derived from G₀W₀@HSE06 gives Rb2O2 (P62) (start: HSE06) a ΔEg (G₀W₀ − HSE06) of 1.62 eV.